{"formula": "calcium tin oxide (Ca₂Sn₃O₈)", "sg": "C2/m, #12", "xc": "r²SCAN", "heat of formation [eV/atom]": -2.3}